Simulation summary

DFT-r2SCAN predicts that V5Te4 (C2/m) (for T = 300 K) has a median speed (heat carriers along the best direction) of 2.0 km/s and a median lifetime (heat carriers along the best direction) of 20 ps.
DFT-r2SCAN gives Ca4(CN2)N2 (Pnma) (for T = 300 K) a median speed (heat carriers along the worst direction) of 2.4 km/s.
r2SCAN+rVV10 gives WMo3Te2S6 (P-6m2) (for T = 300 K) a median speed (heat carriers along the best direction) of 2.6 km/s and a median lifetime (heat carriers along the best direction) of 38 ps.
r2SCAN+rVV10 gives bulk Janus 3R-MoSeS (for T = 300 K) a median speed (heat carriers along the best direction) of 2.8 km/s and a median lifetime (heat carriers along the best direction) of 30 ps.